Calculated properties

orthorhombic NiCoW₂Si₂ (space group Cmcm) by DFT-r2SCAN => cell volume 289.0 Å³, number of atoms in the cell 24
monoclinic Zn₂AgKCl₆ (space group C2/c) by r2SCAN+rVV10 => unit-cell volume (40 atoms) 1056 Å³
Al5AsSb4 (space group R3m) by DFT (LDA) => conventional cell volume (hexagonal axes) 814.3 Å³, number of formula units Z 3
tetragonal AlFe₃Si₂ (space group P4/mmm) by DFT-PBEsol => unit cell volume (6 atoms) 63.30 Å³, volume per atom 10.55 Å³
monoclinic ordered HfSe₁.₅S₀.₅ (space group Cm) by DFT (LDA) => unit cell volume (12 atoms) 272.4 Å³
MoReSi3 (space group I4mm) by DFT-r2SCAN => unit cell volume (10 atoms) 132.4 Å³
tetragonal NdOI (space group P4/nmm) by r2SCAN+rVV10 => unit cell volume 152.4 Å³, number of atoms in the cell 6
rhombohedral Ga₅N₃P₂ (space group R3m) by SevenNet-l3i5 (machine-learned potential) => volume of the conventional unit cell (hexagonal axes) 452.0 Å³, number of atoms in the cell 30
trigonal AgKBr₂ (space group P-3m1) by DFT-PBE => cell volume V 121.8 Å³, number of atoms in the cell 4
tetragonal ordered NaBr₀.₅Cl₀.₅ (space group P4/mmm) by DFT-PBEsol => conventional cell volume 95.83 Å³, number of atoms in the cell 4, volume per atom 23.96 Å³
tetragonal CuLiO₂ (space group P-4m2) by r2SCAN+U+rVV10 => unit-cell volume (Z = 4) 152.2 Å³
VFe4Pt5 (space group P4/mmm) by DFT-r2SCAN => unit-cell volume 139.2 Å³, number of formula units Z 1
triclinic ordered NaCd₀.₅Zn₁.₅Al₀.₅Ga₀.₅Te₄ (space group P1) by DFT-PBEsol => unit cell volume (16 atoms) 505.7 Å³, volume per atom 31.61 Å³
tetragonal Ga₃Pd₄La₂Si (space group P-4m2) by DFT-HSE06 => volume of the unit cell 193.6 Å³, number of atoms in the cell 10
tetragonal RuSrSi₃ (space group I4mm) by DFT-PBEsol => cell volume (Z = 2) 177.9 Å³
orthorhombic TiHf₂O₅ (space group Cmc2₁) by DFT-PBEsol => unit cell volume (Z = 4) 423.5 Å³
monoclinic Mo₂P₃ (space group C2/m) by DFT-PBEsol => unit-cell volume 298.3 Å³, number of atoms in the cell 20
monoclinic Ni₂GeSi (space group P2₁/m) by RPBE => cell volume V 106.4 Å³, number of formula units Z 2
W by PW91 => unit cell volume (2 atoms) 32.48 Å³
orthorhombic Cr₂ThB₆ (space group Immm) by DFT-r2SCAN => unit-cell volume 169.8 Å³, number of formula units Z 2
cubic ordered Cs₀.₂₅Rb₀.₇₅Br (space group Pm-3m) by DFT-PBEsol => volume of the conventional unit cell (8 atoms) 335.1 Å³
SiGe (space group I-4m2) by GFN1-xTB (tight binding) => unit cell volume 71.59 Å³, number of formula units Z 2
rhombohedral ZnCo₂La (space group R3m) by DFT-r2SCAN => volume of the unit cell (hexagonal axes) 226.8 Å³, number of formula units Z 3, volume per atom 18.90 Å³
hexagonal InS (space group P6₃mc) by DFT-PBEsol => cell volume (Z = 2) 106.7 Å³, volume per atom 26.67 Å³
Zr3Ta3SiAs2 (space group P-62m) by SevenNet-0 (machine-learned potential) => volume of the conventional unit cell (9 atoms) 165.9 Å³
rhombohedral MgGaInO₄ (space group R3m) by optB88-vdW => unit-cell volume (hexagonal axes) 255.1 Å³, number of atoms in the cell 21
CuInHfSe3 (space group Cmcm) by r2SCAN+rVV10 => volume of the unit cell 543.4 Å³, number of formula units Z 4
cubic ScCs₂O₆Cl (space group Fm-3m) by DFT-HSE06 => cell volume V 524.0 Å³, number of atoms in the cell 40, volume per atom 13.10 Å³
monoclinic La₄AsPBr₄ (space group C2/m) by r2SCAN+D3(BJ)-ATM => unit-cell volume 643.7 Å³, number of atoms in the cell 20
orthorhombic perovskite NbAgO₃ (space group Pbcm) by MS2 => cell volume (Z = 8) 486.8 Å³
cubic double perovskite NbYBa₂O₆ by DFT-PBE => cell volume V 617.4 Å³, number of formula units Z 4
rhombohedral InScGa₂O₆ (space group R3) by DFT-PBEsol => volume of the conventional unit cell (hexagonal axes) 326.5 Å³, number of atoms in the cell 30